With r²SCAN+rVV10, we obtain for La2AgAlSe5 (Cmc21) a main component Vzz of the EFG tensor at Ag of 2.20 ×10²¹ V/m², an asymmetry parameter of the electric field gradient at Ag of 0.44, a main component Vzz of the EFG tensor at Al of 0.55 ×10²¹ V/m², an asymmetry parameter of the electric field gradient at Al of 0.68, a modulus of the aluminum nuclear quadrupole coupling e²Qq/h of 1.95 MHz and a highest ν_NQR(Al) of 0.544 MHz.
With PBEsol, we obtain for W substituting for Zr (site 3 of 5) in ScZr12Zn3 (P4/mmm) (1 in 24) a density of states within about 0.4 eV of the Fermi energy of 1.058 states/eV per atom.
Calculations on N3TaZn2 (C2/m) with HSE06 (remark: doubtful: it includes the strain energy of another functional's geometry) yield a formation enthalpy of -0.42 eV atom⁻¹.
Calculations on C migration by the interstitial mechanism in SnO2 (P42/mnm) (rutile, charge +4) with HSE06 yield an energy barrier for migration along [0 0 1] of 1.01 eV.
Calculations on GaLa2Ni2 (C2/c) with r²SCAN yield a C44 of 27.8 GPa, a C55 of 32.1 GPa, a C66 of 29.3 GPa, a C15 of -3.5 GPa, a C25 of 7.5 GPa and a C35 of -1.4 GPa.
With r²SCAN, we obtain for Au (R-3m) a bulk modulus K of 153 GPa. Experimentally, Au (fcc) has a bulk modulus of 167 GPa (single crystal, 298 K, derived from measured single-crystal elastic constants).
With r²SCAN + SOC, we obtain for BeCu2S4Si (I-42m) a Seebeck tensor component Saa at 900 K without doping of -567 μV/K and a Sc (undoped, 900 K) of 400 μV/K.
Calculations on Al2Fe5V (I4/mmm) with r²SCAN yield a net magnetization of 1.26 T and a DOS spin polarization at EF of -11 %.
Calculations on AsCaPRu2 (I4mm) with r²SCAN yield a CIELAB lightness L* of 74, a CIELAB a* (+ red, − green) of -2, a CIELAB yellow-blue coordinate b* of 3 and a CIELAB chroma of 3.
Calculations on Pd2Rh3V3 (Immm) with r²SCAN + SOC yield a magnetic anisotropy constant K of 0.091 MJ/m³.
Calculations on AgBaGeIn2 (I4mm) with r²SCAN yield an absorptive part of the interband relative permittivity at 3 eV of 15 and an absorptive part of the interband relative permittivity at 5 eV of 4.2.
With r²SCAN+U, we obtain for Mn12O7F17 (P1) a density of states effective mass for electrons of 8.4 m_0, a conduction band effective density of states Nc at 300 K of 6.1e+20 cm^-3, a gap to the next-higher conduction band in the same spin channel of 0.15 eV, an effective mass (holes) of 8.9 m_0, a valence-band density-of-states effective mass of 8.3 m_0 and an effective DOS Nv (T = 300 K) of 6e+20 cm^-3.
With MACE-MPA-0 (machine-learned potential), we obtain for OSc6Sn2 (P-3m1) a G_VRH of 44.63 GPa, a polycrystalline Young's modulus (Hill) of 112.3 GPa, an elastic constant C11 of 138.9 GPa, an elastic constant C12 of 56.93 GPa, an elastic constant C13 of 39.22 GPa and an elastic constant C33 of 149.5 GPa.
With r²SCAN+rVV10, we obtain for C8H4Cl2CuN2S4 (C2/m) a volumetric mass density of 2.22 g/cm3.
With r²SCAN+rVV10, we obtain for CuGaTeSe (R3m) a DOS-weighted average phonon frequency ωav of 137 cm⁻¹, a ΘD from the first moment of the phonon DOS of 262 K, a zero-point energy (ZPE) of 25.4 meV/atom and a specific isochoric heat capacity cv at T = 298 K of 0.281 J g⁻¹ K⁻¹.
Calculations on orthorhombic CaO3V with r²SCAN+U yield a calculated smallest direct gap of 0.48 eV.
With r²SCAN, we obtain for La6O8Te5Th2 (I4/mmm) a net spin moment of 0.00 μB/atom.
Calculations on Mn8Mo3Nb (P3m1) with r²SCAN yield an ωp of 1.38 eV, a square root of the mean-square Fermi velocity of 1.42 ×10⁵ m/s, a bulk resistivity × electron mean free path of 39.6 ×10⁻¹⁶ Ω m², a lowest free-carrier plasma energy of 1.17 eV, a maximum plasma frequency of 1.74 eV and a resistivity scaling figure of merit ρλ for the best axis of 26.0 ×10⁻¹⁶ Ω m².
With r²SCAN+rVV10, we obtain for H4NNiSe4W (P1) an energy offset ΔE to the next same-spin valence band of 0.32 eV.
Calculations on PdSnS (Pca21) with r²SCAN yield a per-axis rms displacement of Pd atoms from equilibrium at 0 K of 0.035 Å, a per-axis rms displacement of Sn atoms from equilibrium at 0 K of 0.036 Å and a per-axis rms displacement of S atoms from equilibrium at 0 K of 0.048 Å.
Calculations on ClH2O2Tm (P21/m) with r²SCAN+rVV10 yield a u_rms(H) along a at 298 K of 0.165 Å, a r.m.s. amplitude of vibration of hydrogen parallel to the b axis at 298 K of 0.182 Å, an rms thermal displacement of H atoms parallel to c at 298 K of 0.123 Å, a u_rms(Cl) along a at 298 K of 0.111 Å, a r.m.s. amplitude of vibration of chlorine parallel to the b axis at 298 K of 0.096 Å and an rms thermal displacement of Cl atoms parallel to c at 298 K of 0.093 Å.
With r²SCAN+rVV10, we obtain for AgTe4V2 (I41/amd) a density of states at the Fermi level with spin-orbit coupling of 0.52 per eV per atom.
With r²SCAN, we obtain for AsZr2 (Pnma) a DOS at EF of 0.72 per eV per atom.
Calculations on Mn2Ni5Co (P3m1) with SevenNet-l3i5 (machine-learned potential) yield a cell volume per atom of 10.6 Å3/atom.